1. SiSe2 [Pa-3]: HSE06+D3(BJ) DOS near EF (about ±0.4 eV) 0.202 states/eV per atom, E − E(I-42d) 421.0 meV per atom